cubic lanthanum sesquioxide [Ia-3], neutral oxygen vacancy (VO), oxygen-rich environment by r2SCAN meta-GGA => formation energy before relaxation 7.51 eV, change in total magnetic moment 1.9 μB
V8N [P4_2/mnm], neutral nitrogen vacancy (Vac_N), nitrogen-rich environment by r2SCAN meta-GGA => formation energy before relaxation 4.32 eV, change in total magnetic moment 0.1 μB
K2Mn2C12O12·2H2O [P21/c], neutral H vacancy, site 4e at 0.42 0.25 0.52, H-rich by r2SCAN+rVV10 => formation energy before relaxation 2.46 eV, change in total magnetic moment 1 μB
V3Fe [Pm-3n], neutral iron vacancy (Vac_Fe), iron-rich environment by r2SCAN meta-GGA => formation energy before relaxation 3.50 eV, change in total magnetic moment 0.7 μB
SrAg2Sn2 [I4/mmm], neutral Sr vacancy, Sr-rich by r2SCAN meta-GGA => formation energy before relaxation 3.67 eV, change in total magnetic moment 0.0 μB
CuB2S4O16 [P-1], neutral boron vacancy (VB), boron-rich environment by r2SCAN meta-GGA => formation energy before relaxation 10.57 eV
Cd4Te3Se [Pmm2], neutral selenium vacancy (VSe), selenium-rich environment by r2SCAN+rVV10 => formation energy before relaxation 3.89 eV, change in total magnetic moment 0.0 μB
RbBe2(BO3)F2 [R-3c], neutral O vacancy, O-rich by r2SCAN meta-GGA => formation energy before relaxation 7.54 eV, change in total magnetic moment 0.0 μB
Sc3AgAu2 [P4/mmm], neutral scandium vacancy (VSc), Wyckoff 1a, (x, y, z) = (0, 0, 0), Sc-rich chemical potentials by r2SCAN meta-GGA => formation energy before relaxation 2.36 eV, change in total magnetic moment 0.0 μB
Rh2VSn [I4/mmm], neutral vanadium vacancy (Vac_V), vanadium-rich environment by r2SCAN meta-GGA => formation energy before relaxation 1.83 eV
In8SbAs7 [F-43m], neutral arsenic vacancy (VAs), at (0.5, 0.25, 0.25), Wyckoff 24g, in the As-rich regime by r2SCAN+rVV10 => formation energy before relaxation 3.31 eV
perovskite yttrium orthoscandate, neutral oxygen vacancy (VO), Wyckoff position 8d at (0.19, 0.57, 0.69), in the O-rich limit by r2SCAN meta-GGA => formation energy before relaxation 7.06 eV, change in total magnetic moment 0.0 μB
Ca2PdGe3 [P6/mmm], neutral calcium vacancy (VCa), Wyckoff 1a, (x, y, z) = (0, 0, 0), Ca-rich chemical potentials by r2SCAN meta-GGA => formation energy before relaxation 3.58 eV, change in total magnetic moment 0.0 μB
Cu2TiTe3 [C2/m], neutral Ti vacancy, Ti-rich by r2SCAN meta-GGA => formation energy before relaxation 3.73 eV, change in total magnetic moment 0.0 μB
Y10IrAl3 [P63/mmc], neutral Y vacancy, site 2a at 0 0 0, Y-rich by r2SCAN meta-GGA => formation energy before relaxation 1.46 eV, change in total magnetic moment 0.0 μB
MgTa2O6 [P42/mnm], neutral Ta vacancy, Ta-rich by r2SCAN meta-GGA => formation energy before relaxation 20.12 eV, change in total magnetic moment 1 μB
La5Ru2 [C2/c], neutral lanthanum vacancy (VLa), 8f (0.21, 0.07, 0.33), under lanthanum-rich growth conditions by r2SCAN meta-GGA => formation energy before relaxation 2.60 eV, change in total magnetic moment 0.0 μB
triclinic CaSi2O5, neutral calcium vacancy (VCa), Wyckoff 2i, x = 0.11, y = 0.53, z = 0.21, calcium-rich growth by r2SCAN meta-GGA => formation energy before relaxation 11.25 eV, change in total magnetic moment 2 μB
CaB2C2 [I4/mcm], neutral calcium vacancy (VCa), calcium-rich environment by r2SCAN meta-GGA => formation energy before relaxation 5.88 eV
NiPt8 [I4/mmm], neutral platinum vacancy (VPt), 8h position, fractional coordinates 0.34, 0.34, 0, under platinum-rich conditions by r2SCAN meta-GGA => formation energy before relaxation 1.11 eV
Cu2ZnO4 [Fd-3m], neutral Zn vacancy, Zn-rich by r2SCAN meta-GGA => formation energy before relaxation 6.14 eV, change in total magnetic moment -2 μB
yttrium nickel borocarbide [I4/mmm], neutral boron vacancy (VB), boron-rich environment by r2SCAN meta-GGA => formation energy before relaxation 2.32 eV, change in total magnetic moment 0.0 μB
Hf5Te4 [I4/m], neutral hafnium vacancy (VHf), 8h position, fractional coordinates 0.31, 0.37, 0, under hafnium-rich conditions by r2SCAN meta-GGA => formation energy before relaxation 1.22 eV
BaAg2Sn2 [I4/mmm], neutral barium vacancy (VBa), barium-rich environment by r2SCAN meta-GGA => formation energy before relaxation 4.01 eV, change in total magnetic moment 0.0 μB
Ga3AlSb4 [P-43m], neutral Ga vacancy, Ga-rich by r2SCAN+rVV10 => formation energy before relaxation 2.88 eV
Ga4As3N [P-43m], neutral gallium vacancy (VGa), gallium-rich environment by r2SCAN meta-GGA => formation energy before relaxation 3.67 eV
sellaite (magnesium difluoride), neutral fluorine vacancy (VF), fluorine-rich environment by r2SCAN meta-GGA => formation energy before relaxation 7.30 eV, change in total magnetic moment 1 μB
YPtSb [F-43m], neutral Sb vacancy, Sb-rich by r2SCAN meta-GGA (remark: ends as Pt on Sb's site beside a vacancy of Pt) => formation energy before relaxation 4.67 eV, change in total magnetic moment 1 μB
FeCo2Ge2 [Pmma], neutral cobalt vacancy (VCo), cobalt-rich environment, lattice site 2f at (x, y, z) = (0.25, 0.5, 0.17) by r2SCAN meta-GGA => formation energy before relaxation 0.58 eV
CdSiAsP [I2_12_12_1], neutral phosphorus vacancy (VP), phosphorus-rich environment by r2SCAN meta-GGA => formation energy before relaxation 3.43 eV
BaC2O4·2H2O [P2_1/c], neutral oxygen vacancy (VO), 4e site (0.35, 0.25, 0.85), under O-rich conditions by r2SCAN+rVV10 => formation energy before relaxation 6.55 eV, change in total magnetic moment 0.0 μB
Zn2SiO4 [I-42d], neutral Zn vacancy, Zn-rich by r2SCAN meta-GGA => formation energy before relaxation 7.53 eV, change in total magnetic moment 2 μB